First-principles data

r²SCAN gives LiGaO2 (space group I-42d) a volumetric mass density of 4.21 g/cc, a signed distance to the hull of all other phases (positive above) of 17 meV/atom and a cohesive energy of 4.72 eV per atom. Experimentally, LiGaO2 (orthorhombic, Pna21) has a density of 4.175 g/cm³.
r²SCAN gives K4BN2Cl (space group P2_1/m) a volumetric mass density of 1.98 g/cc, a signed distance to the hull of all other phases (positive above) of 54 meV/atom and a cohesive energy of 3.49 eV per atom.
r²SCAN gives RbCaCuH4 (space group P2_1/m) an elastic stiffness C11 of 53.0 GPa, an elastic stiffness C12 of 12.8 GPa, an elastic stiffness C13 of 11.1 GPa, an elastic stiffness C22 of 52.1 GPa, an elastic stiffness C23 of 13.1 GPa and an elastic stiffness C33 of 53.9 GPa.
r2SCAN+rVV10 predicts that α-BeI2 (space group Ibam) has a formation energy from the elements of -0.64 eV per atom. As measured, BeI2 (phase not stated) has a formation enthalpy of -192.5 kJ/mol (298.15 K).
r2SCAN+rVV10 predicts that Pm-3m ScPt3(110) on I41md TaP(001) has a smallest cross-interface atomic separation of 2.41 Å.
r²SCAN gives Ca2PtZn (space group P2_1/m) an imaginary part of the interband dielectric function at 0.5 eV of 47, an imaginary part of the interband dielectric function at 0.75 eV of 32, an imaginary part of the interband dielectric function at 1 eV of 24, an imaginary part of the interband dielectric function at 1.25 eV of 19, an imaginary part of the interband dielectric function at 1.5 eV of 12 and an imaginary part of the interband dielectric function at 2 eV of 11.
r²SCAN predicts that Sc5Al2Sn (space group I4/mcm) has a volume-specific absorption cross-section σ_abs/V of a small sphere in H₂O (400–700 nm) of 21 μm²/μm³ and a volume-specific absorption cross-section σ_abs/V of a small sphere in H₂O (700–1350 nm) of 6.2 μm²/μm³.
r²SCAN predicts that CaRu2Al10(110) (space group Cmcm) (terminated by 3 Al, with 2 Al beneath and, on the other side, terminated by 2 Al, with Al beneath) has a mean surface energy γ of 1.51 J m-2 and a mean direction-averaged surface stress (tensile positive) of 1.9 N/m.
r2SCAN+SOC predicts that LaRu2Si2N (space group I4/mmm) (-1.5% uniaxial strain parallel to [110]) has an atomic volume of 15.9 Å³/atom.
r2SCAN with HSE06 band edges gives carbon at the oxygen position in alpha-La2WO6 (4b (0.24 0.8 0.23), allowed μi giving the lowest defect E_form) a defect formation energy at the valence band maximum (q = +4) of -7.24 eV, a defect formation energy at the valence band maximum (q = +3) of -4.38 eV, a defect formation energy at the valence band maximum (q = +1) of 1.13 eV, a defect formation energy at the valence band maximum (q = 0) of 4.10 eV, a defect formation energy at the valence band maximum (q = -1) of 7.43 eV and a defect formation energy at the valence band maximum (q = -2) of 10.22 eV.
HSE predicts that antisite silver on the scandium sublattice in AgScS2 (space group P-3m1) (remark: further charges may be stable) has a (−/2−) double acceptor level above the valence band of 0.65 eV and a (−/2−) double acceptor level below the conduction band of 1.28 eV.
r2SCAN+rVV10 predicts that UOIBr2 (space group C2/m) has an atomic volume of 30.4 Å³/atom.
GGA-PBEsol gives nitrogen at the oxygen position (next to 1 H and 1 S) in cobaltkieserite (H2CoSO5) (10% N-doped) a calculated widest gap in the density of states around EF of 1.727 eV and a calculated energy gap between occupied and unoccupied states of 0.000 eV.
r²SCAN gives SrZrNi2 (space group P4/mmm) (remark: without LO-TO splitting) an ω_max(Γ) of 202 cm-1.
r²SCAN gives AgCu2PS4 (space group I-42m) a static dielectric constant ε0 of 10.0.
r²SCAN gives GdIrGe (space group Pnma) a Ge 4s orbital occupancy per atom of 1.3, a barycentre of the filled part of the Ge 4s band referenced to the Fermi energy of -9.37 eV, a Ge 4p orbital occupancy per atom of 2.8 and a barycentre of the filled part of the Ge 4p band referenced to the Fermi energy of -3.55 eV.
r²SCAN predicts that Y13Sc3 (space group Amm2) has a normalized volume derivative of the magnetic moment, (V/M)(dM/dV) of 0.44 and a bulk modulus B of 42.7 GPa.
r²SCAN gives the iridium monosilicide/4H-SiC(0001) interface an interface energy per unit area of 1.56 J m-2.
r²SCAN predicts that YIrW3O12(01-12) (space group R-3) has a surface ionization energy of 6.43 eV.
SOGGA predicts that Ta4N5 (space group I4/m) (remark: doubtful: it includes the strain energy of another functional's geometry) has a formation energy from the elements of -1.27 eV per atom.
r2SCAN+rVV10 predicts that BaCdGeS4 (space group Fdd2) has a formation energy from the elements of -1.21 eV per atom.
r²SCAN gives SrAuAl2 (space group Cmcm) a Fermi-level DOS including spin-orbit effects of 0.37 per eV per atom.
HSE06 with spin–orbit coupling predicts that conduction electrons in Ag2CdO4 (space group I4_1/amd) has a maximum power factor per unit relaxation time (PF/τ) at room temperature of 19 ×10¹⁰ W/(m K² s), a maximum power factor per unit relaxation time (PF/τ) at 600 K of 39 ×10¹⁰ W/(m K² s) and a maximum power factor per unit relaxation time (PF/τ) at 900 K of 62 ×10¹⁰ W/(m K² s).
r²SCAN gives Ru2GaP (space group P4/mmm) a bulk modulus of 244 GPa.